Computed values

r²SCAN+SOC run on calcium magnesium copper phosphide (Ca2Mg2CuP3) (space group P63/mmc) (remark: The undoped crystal's own electrons and holes change the coefficient by 10 μV/K or more up to 10¹⁹ per cm³ at 900 K, and the second set's often at heavier doping and lower temperature too. Those values hang on the gap, and on giving electrons and holes the same relaxation time. r2SCAN usually makes a gap too narrow. HSE06 gives these bands a gap of 1.15 eV) finished: undoped conductivity over relaxation time (a, 600 K) = 0.011 ×10¹⁸ per Ω m s, undoped conductivity over relaxation time (a, 900 K) = 0.21 ×10¹⁸ per Ω m s
HSE06+SOC run on SrLaCuTe2S (space group Cmcm) finished: undoped conductivity over relaxation time (600 K) = 0.00011 ×10¹⁸ per Ω m s, undoped conductivity over relaxation time (900 K) = 0.0063 ×10¹⁸ per Ω m s
r²SCAN+SOC run on Ge4Te3Se (space group R3m) (remark: The undoped crystal's own electrons and holes change the coefficient by 10 μV/K or more up to 10¹⁹ per cm³ at 600 K and up to 10²⁰ at 900 K, and the second set's often at heavier doping and lower temperature too. Those values hang on the gap, and on giving electrons and holes the same relaxation time. r2SCAN usually makes a gap too narrow. HSE06 gives these bands a gap of 0.42 eV) finished: undoped conductivity over relaxation time (a, 300 K) = 0.015 ×10¹⁸ per Ω m s, undoped conductivity over relaxation time (a, 600 K) = 0.64 ×10¹⁸ per Ω m s, undoped conductivity over relaxation time (a, 900 K) = 2.8 ×10¹⁸ per Ω m s, undoped conductivity over relaxation time (c, 300 K) = 0.019 ×10¹⁸ per Ω m s, undoped conductivity over relaxation time (c, 600 K) = 0.65 ×10¹⁸ per Ω m s, undoped conductivity over relaxation time (c, 900 K) = 2.5 ×10¹⁸ per Ω m s
r²SCAN+SOC run on HgCd2Se3 (space group Cc) (remark: The undoped crystal's own electrons and holes change the coefficient by 10 μV/K or more up to 10¹⁸ per cm³ at 600 K and up to 10¹⁹ at 900 K, and the second set's often at heavier doping and lower temperature too. Those values, of which some even have their sign reversed, hang on the gap, and on giving electrons and holes the same relaxation time. r2SCAN usually makes a gap too narrow. HSE06 gives these bands a gap of 0.81 eV) finished: undoped conductivity over relaxation time (300 K) = 0.0010 ×10¹⁸ per Ω m s, undoped conductivity over relaxation time (600 K) = 0.098 ×10¹⁸ per Ω m s, undoped conductivity over relaxation time (900 K) = 0.54 ×10¹⁸ per Ω m s